Calculated properties

olivine NaYGeO4, (101)-oriented surface, outermost layer half a layer of Na, subsurface 3 O, from the bulk band edges | r2SCAN meta-GGA | surface ionization energy 5.49 eV
In3 Pd4 Sn1 Sr2 in #115 | r2SCAN meta-GGA | mean Bader basin volume (Sr) 20.0 Å³ | mean Bader basin volume (Pd) 25.3 Å³ | mean Bader basin volume (In) 22.6 Å³ | mean Bader basin volume (Sn) 25.4 Å³
C2 Ca1 O6 Pd1 in #148 | r2SCAN meta-GGA | field gradient Vzz (Ca) -1.72 ×10²¹ V/m² | field gradient's asymmetry (Ca) 0.00 | quadrupole coupling size (Ca) 1.70 MHz | highest NQR line (Ca) 0.365 MHz | field gradient Vzz (C) 2.88 ×10²¹ V/m² | field gradient's asymmetry (C) 0.00
Ge1 Ta5 in #65 | r2SCAN meta-GGA | elastic constant (C11) 281 GPa | elastic constant (C12) 142 GPa | elastic constant (C13) 165 GPa | elastic constant (C22) 316 GPa | elastic constant (C23) 165 GPa | elastic constant (C33) 271 GPa
MgSeO3·6H2O in #146 | r2SCAN+rVV10 | shear modulus 12.6 GPa | Young's modulus 33.8 GPa | Poisson ratio 0.34 | density 2.18 g/cm³ | hydrostatic bulk modulus 29.6 GPa | universal anisotropy index 1.3; vs expt.: density 2.09 g/cm³
Dy2O3 in P-3m1 | r2SCAN meta-GGA | formation energy -3.87 eV per atom; vs expt.: Dy2O3 (Ia-3): formation enthalpy -445.8 kcal/mol (298 K, combustion calorimetry)
Fe1 O6 Sb1 Zn2 in #146 | r2SCAN+U | magnetic moment 0.00 μB per atom
Li2 O2 in #12 | r2SCAN meta-GGA | highest phonon frequency 879 cm-1 | mean phonon frequency 413 cm-1 | Debye temperature of the mean phonon frequency 793 K | widest phonon gap 142 cm-1 | zero point energy 76.9 meV/atom | isochoric specific heat at 298 K 1.56 J/(g K)
Ni2In-type MnPtGa | MS0 | formation energy -0.64 eV per atom
ZrCoIrGa in F-43m | r2SCAN meta-GGA | interband ε2 (0.5 eV) 36 | interband ε2 (0.75 eV) 31 | interband ε2 (1 eV) 15 | interband ε2 (1.25 eV) 10 | interband ε2 (1.5 eV) 14 | interband ε2 (2 eV) 12
SiS2(100) (Ibam)/AgI(111)B (F-43m) | r2SCAN+rVV10 | work of separation 0.109 J/m² | shortest distance across 2.66 Å | interface dipole -0.984 eV
Cs2 F6 Tl1 V1, (110) thin film, about 13 Å thick, with Br for the outermost F | r2SCAN meta-GGA | magnetic moment 0.20 μB per atom
Ag1 Ga14 Mg1 in #123 | r2SCAN meta-GGA | mean Bader basin volume (Mg) 6.3 Å³ | mean Bader basin volume (Ag) 18.7 Å³ | mean Bader basin volume (Ga) 18.5 Å³
Cu3 O12 Sr1 Zr4 in #204 | r2SCAN meta-GGA | theoretical least direct gap 1.61 eV
O1 S1 Zn2 in #122 | r2SCAN meta-GGA | theoretical smallest direct gap 1.726 eV
La2ZnRhO6 in P21/c, (010) surface, ending in half a plane of O over half a plane of O, La, O, ZnRh, O, La, 2 O, 2 O and La | r2SCAN meta-GGA | moment within spheres of topmost atoms (Rh) 0.73 μB
Cu1 Pd6 Ti5 in #71 | r2SCAN meta-GGA | magnetic moment 0.00 μB per atom
Cd3 Cu2 Li1 Mg2 in #21 | SevenNet-l3i5 (machine-learned potential) | volume 17.7 Å³ per atom
Cl5 Mn1 Rb1 Tl2 in #140 | r2SCAN+U+rVV10 | volume 28.3 Å³ per atom
C3 Ga3 Hf4 Ti2 in #15 | r2SCAN meta-GGA | mean Bader charge (Hf) 1.69 e | mean Bader charge (Ti) 1.52 e | mean Bader charge (Ga) -1.06 e | mean Bader charge (C) -2.20 e
Au2 Fe3 in #123 | DFT (PBEsol) | density 13.54 g/cm³ | mean distance to the nearest neighbour 2.633 Å | lattice constant a 2.762 Å | lattice constant c 18.05 Å | mean distance from the Au site to its 12 nearest neighbours 2.736 Å
N2 Si1 Sr1 in #14, aluminum-for-silicon substitution (Al(Si)) | HSE06 hybrid DFT (remark: further charges may be stable) | transition level above valence band (0/-1) 0.32 eV | transition level below conduction band (0/-1) 3.76 eV
C14H11ClO2 in #2 | r2SCAN+rVV10 shifted to the HSE06 gap | refractive index at long wavelengths 1.85 | electronic permittivity 3.42 | refractive index at 589 nm 1.93 | birefringence at long wavelengths 0.434 | birefringence at 589 nm 0.539 | Abbe number 13
KMn2H7 in Cmmm | r2SCAN meta-GGA | density of states within about 0.2 eV of the Fermi level 0.151 states/eV per atom | spin polarisation near the Fermi level -20.61 %